With r2SCAN+rVV10, we obtain for orthorhombic SnZnN₂ in No. 26 a volume of the unit cell of 106.9 Å³ and a number of atoms in the cell of 8. With WC, we obtain for cubic InNi₂ in No. 227 a unit-cell volume (24 atoms) of 323.4 Å³. With r2SCAN+D3(BJ), we obtain for Mg4S3Te in Pm a volume of the conventional unit cell of 394.1 Å³, a number of formula units Z of 2 and a volume per atom of 24.63 Å³. With SevenNet-0+D3(BJ) (machine-learned potential), we obtain for monoclinic Zn₃SeTe₂ in No. 9 a volume of the unit cell (Z = 4) of 631.1 Å³ and a volume per atom of 26.30 Å³. With r2SCAN meta-GGA, we obtain for orthorhombic AlGa₅Mn₆ in No. 65 a unit cell volume of 323.8 Å³, a number of atoms in the cell of 24 and a volume per atom of 13.49 Å³. Calculations on tetragonal AlInCu₂Te₄ in No. 82 with HSE06 hybrid DFT yield a cell volume (16 atoms) of 465.7 Å³ and a volume per atom of 29.10 Å³. With r2SCAN meta-GGA, we obtain for hexagonal Mn₂Ge in No. 189 a cell volume (Z = 3) of 127.0 Å³. With vdW-DF3-opt2, we obtain for tetragonal PtS in No. 131 a unit cell volume of 74.84 Å³ and a number of formula units Z of 2. With r2SCAN meta-GGA, we obtain for monoclinic GeSiAs₂ in No. 10 a volume of the unit cell of 762.7 Å³, a number of atoms in the cell of 24 and a volume per atom of 31.78 Å³. Calculations on ilmenite NbNaO₃ with r2SCAN meta-GGA yield a unit cell volume (hexagonal axes, Z = 6) of 384.1 Å³ and a volume per atom of 12.80 Å³. With DFT (PBEsol), we obtain for trigonal SnSi₂C₃ in No. 156 a conventional cell volume (6 atoms) of 74.98 Å³. Calculations on tetragonal Sn₅Pd₅Nb₄ in No. 82 with r2SCAN meta-GGA yield a unit cell volume of 596.4 Å³, a number of atoms in the cell of 28 and a volume per atom of 21.30 Å³. With r2SCAN+rVV10, we obtain for rhombohedral InZnSbTe in No. 160 a unit-cell volume (hexagonal axes, 12 atoms) of 379.1 Å³ and a volume per atom of 31.59 Å³. With DFT (PBE), we obtain for Er10NiAl3 in P63/mmc a unit cell volume (28 atoms) of 725.8 Å³. Calculations on triclinic ZnCd₂Mg₂S₅ in No. 1 with r2SCAN meta-GGA yield a unit-cell volume of 229.9 Å³ and a number of atoms in the cell of 10. Calculations on orthorhombic PdNi₃V₂ in No. 25 with SevenNet-0 (machine-learned potential) yield a conventional cell volume (Z = 1) of 72.74 Å³.